crystal & space group & case & functional & result \\
\hline
BaRuZn$_{2}$Ge & P4/mmm, #123 & - & r²SCAN & elastic constant (C11) 187 GPa; elastic constant (C12) 13.3 GPa; elastic constant (C13) 14.9 GPa; elastic constant (C33) 255 GPa; elastic constant (C44) 16.5 GPa; elastic constant (C66) 19.1 GPa \\
Zr5AlPb2 & I4/mcm & Al and Pb on each other's sites, charge: 0 & r²SCAN & energy to exchange two nearby atoms 0.61 eV \\
Mg2PoTe & I-42d & - & HSE06+D3 & formation energy -0.8 eV/atom \\
Ca$_{3}$ZnO$_{4}$ & P4/mmm, #123 & - & r²SCAN & electronic permittivity by r2SCAN 3.91 \\
Cd$_{3}$BeTe$_{4}$ & I-42m, #121 & - & r²SCAN+rVV10 & calculated least direct gap 1.68 eV; calculated band gap with spin-orbit coupling 1.41 eV \\
YCoSi$_{2}$ & Cmcm, #63 & - & r²SCAN & rms displacement along one axis at 0 K (Y) 0.038 Å; rms displacement along one axis at 0 K (Co) 0.041 Å; rms displacement along one axis at 0 K (Si) 0.050 Å \\
CrTi2O5 & P-1 & - & r²SCAN+U & mean Bader charge (Cr) 1.89 e; mean Bader charge (Ti) 2.21 e; mean Bader charge (O) -1.26 e \\
Ba$_{2}$CaF$_{6}$ & Immm, #71 & substitutional Y on the Ba site & r²SCAN with HSE06 band edges & unpaired electrons (charge +1) 0.00; unpaired electrons (charge 0) 1; unpaired electrons (charge -1) 0.00; unpaired electrons (charge -2) 1 \\
magnesium monosulfide & R3m, #160 & absolute temperature 300 K & r²SCAN & median free path (heat carriers) 69 nm; median speed (heat carriers) 3.2 km/s; median lifetime (heat carriers) 19 ps \\
Ti$_{6}$GeBi$_{2}$ & P-62m, #189 & - & r²SCAN & permittivity at 633 nm (ε1) -1.7; permittivity at 633 nm (ε2) 15 \\
Mg$_{6}$SeS$_{5}$ & C2/m, #12 & interstitial H atom, defect formation energy minimized over growth conditions & r²SCAN with HSE06 band edges & formation energy with Fermi level at valence band top (charge +1) 0.27 eV; formation energy with Fermi level at valence band top (charge -1) 5.57 eV \\
Mo2SbS2 & P21/m & (001) surface, ending in Mo over S & r²SCAN & work function 3.6 eV \\